DFT results

Rb₄KI₅ (space group Immm), neutral interstitial potassium, 30-atom supercell, referenced to the pure elements by r2SCAN-L (remark: doubtful: it includes the strain energy of another functional's geometry) -> defect formation enthalpy ΔH_f 1.80 eV
Sc8As4S3 (space group C2/m), neutral As-on-S antisite (site 1 of 2), 30-atom cell, from the pure elements by r2SCAN meta-GGA -> defect formation enthalpy ΔH_f 1.13 eV
Li₂TeS₃ (space group P2₁/c), neutral vacancy on the sulfur sublattice, μ_S at the S-rich limit by r2SCAN meta-GGA -> defect formation enthalpy ΔH_f 0.79 eV
Pb4SSe2Te (space group P-1), neutral S vacancy, 32-atom cell, from the pure elements by DFT (PBEsol) (remark: doubtful) -> defect formation enthalpy ΔH_f 2.06 eV
Co₂PtNi₂Al₃ (space group Cmmm), neutral vacancy on the nickel sublattice, 32-atom supercell, referenced to the pure elements by mBEEF (remark: doubtful: it includes the strain energy of another functional's geometry) -> defect formation enthalpy ΔH_f 0.96 eV
Ta5Rh (space group Cmmm), neutral Rh-on-Ta antisite (next to 2 Rh and 12 Ta), 36-atom cell, Ta-rich by optPBE-vdW (remark: doubtful: it includes the strain energy of another functional's geometry) -> defect formation enthalpy ΔH_f 0.64 eV
BaPdS₂ (space group Cmcm), neutral vacancy on the sulfur sublattice, μ_S at the S-rich limit by r2SCANh -> defect formation enthalpy ΔH_f 2.24 eV
KGa (space group Pnma), neutral He interstitial, 32-atom cell, Ga-rich by r2SCAN+D3(BJ) -> defect formation enthalpy ΔH_f 0.27 eV
SrAs₃ (space group C2/m), neutral vacancy on the arsenic sublattice, Wyckoff position 8j (0.14, 0.23, 0.81), As-rich limit by r2SCAN+rVV10 -> defect formation enthalpy ΔH_f 1.16 eV
SrCaSn (space group Pnma), neutral vacancy on the calcium sublattice, μ_Ca at the Ca-rich limit by r2SCAN meta-GGA -> defect formation enthalpy ΔH_f 2.49 eV
InGaAs₂ (space group P4̄m2), neutral vacancy on the gallium sublattice, 32-atom supercell, referenced to the pure elements by HSE06 hybrid DFT (remark: doubtful: it includes the strain energy of another functional's geometry) -> defect formation enthalpy ΔH_f 4.22 eV
ScAsSe (space group I4/mmm), neutral vacancy on the scandium sublattice, 30-atom supercell, referenced to the pure elements by DFT (PBEsol) (remark: doubtful) -> defect formation enthalpy ΔH_f 5.27 eV